Cu3Nb(PO4)4 in Pm by r²SCAN → nearest neighbours (P–O) 1.47 Å, nearest neighbours (Cu–O) 1.86 Å, nearest neighbours (Nb–O) 1.89 Å